r2SCAN with HSE06 band edges predicts that the Ga vacancy (V_Ga) in monocalcium gallate (Pna21) (Wyckoff position 4a at (0.15, 0.24, 0.35), chemical potentials most favourable to the defect) (remark: further charges may be stable) has a formation energy (E_F = E_g/2) of 4.82 eV.
r2SCAN+rVV10 with HSE06 band edges gives Sn at the Bi position (Sn_Bi) in Bi2MgSe4 (R-3m) (Δμ at the growth limit of lowest defect ΔH_f) (remark: further charges may be stable) a formation energy (E_F = E_g/2) of 0.22 eV.
r2SCAN+rVV10 with HSE06 band edges gives Co at the Al position (Co_Al) in Ba3Al3As5 (R-3c) (18e site at (0.27, 0, 0.25), most favorable growth conditions for the defect) a formation energy (E_F = E_g/2) of 0.50 eV.
r2SCAN with HSE06 band edges gives Mg at the Na position (Mg_Na) in KNaS (Pnma) (Δμ at the growth limit of lowest defect ΔH_f) a formation energy (E_F = E_g/2) of -0.53 eV.
r2SCAN+rVV10 with HSE06 band edges predicts that Ag vacancy in Ag2CdSnS4 (I-42m) (in the growth that favours it most) has a formation energy (E_F = E_g/2) of 0.63 eV.
r2SCAN with HSE06 band edges gives interstitial Mg in C (Fd-3m) (in the growth that favours it most) (remark: further charges may be stable) a formation energy (E_F = E_g/2) of 17.66 eV.
r2SCAN with HSE06 band edges gives interstitial H in Ag3AuSe2 (I4132) (in the growth that favours it most) a formation energy (E_F = E_g/2) of 1.47 eV.
r2SCAN with HSE06 band edges gives F at the O position (F_O) in barium magnesium carbonate (R-3) (Δμ at the growth limit of lowest defect ΔH_f) a formation energy (E_F = E_g/2) of 2.23 eV.
r2SCAN with HSE06 band edges predicts that vanadium at the Zn position in RbZn2(HPO4)(PO4) (P-1) (Wyckoff position 2i (0.31, 0.39, 0.89), at the chemical potential limit that most favours the defect) has a formation energy (E_F = E_g/2) of 1.10 eV.
r2SCAN+rVV10 with HSE06 band edges predicts that As on Se's site in cristobalite-like GeSe2 (I-42d) (in the growth that favours it most) has a formation energy (E_F = E_g/2) of 0.95 eV.
r2SCAN with HSE06 band edges predicts that C at the N position (C_N) in GaAl7N8 (Cm) (Wyckoff position 2a at (0.81, 0, 1), chemical potentials most favourable to the defect) has a formation energy (E_F = E_g/2) of 2.67 eV.
r2SCAN with HSE06 band edges gives Pm on Cd's site in BeCdGe2P4 (I-4) (in the growth that favours it most) a formation energy (E_F = E_g/2) of 2.58 eV.